DFT results

## monoclinic WK3Rb2O6 [C2/m]
r2SCAN meta-GGA results
W magnetic moment: -0.04 μ_B

## tetragonal TbB2C2 [P4/mbm]
r2SCAN meta-GGA results
G: 135 GPa
E: 327 GPa
Poisson's ratio (μ): 0.21
crystallographic density D_x: 6.62 g cm⁻³
incompressibility K: 166 GPa
elastic anisotropy index Aᵁ: 0.86

## tetragonal Pt9Fe2Mn [P4/mmm]
r2SCAN meta-GGA results
remark: not the ground state
crystallographic density D_x: 17.98 g cm⁻³
mean NN distance: 2.736 Å
a-axis lattice constant: 3.892 Å
unit cell dimension c: 11.72 Å
Fe-site bond length averaged over the 12 nearest neighbours: 2.747 Å

## orthorhombic Sc2TeSe2 [Immm]
r²SCAN with spin–orbit coupling results
bandgap (r2SCAN, SOC included): 0.76 eV

## KMnF3(100) (Pm-3m)/AcOCl(001) (P4/nmm) heterostructure
r²SCAN+rVV10 with HSE06 band edges results
valence band offset E_v(KMnF3) − E_v(AcOCl): 0.269 eV
conduction band offset E_c(KMnF3) − E_c(AcOCl): -0.345 eV

## monoclinic LaSr2Ba3Te6 [C2/m]
r²SCAN+rVV10 results
G: 21.7 GPa
E: 54.8 GPa
Poisson's ratio (μ): 0.26
crystallographic density D_x: 5.29 g cm⁻³
incompressibility K: 38.1 GPa
elastic anisotropy index Aᵁ: 1.8

## monoclinic ScBiSe3 [P2_1/m], at a temperature of 600 K
r²SCAN+rVV10 results
median mean free path of heat-carrying phonons: 16 nm
median heat-carrier speed: 1.7 km/s
median phonon lifetime (heat-carrying modes): 9.5 ps

## MgCd2ZnSe4 [I-4], electrons
r²SCAN with spin–orbit coupling results
thermoelectric power (TEP) at 300 K with doping of 1e+18 per cubic centimetre: -249 μV K⁻¹
thermoelectric power (TEP) at 300 K with doping of 1e+19 per cubic centimetre: -91 μV K⁻¹
thermoelectric power (TEP) at 300 K with doping of 1e+20 per cubic centimetre: -24 μV K⁻¹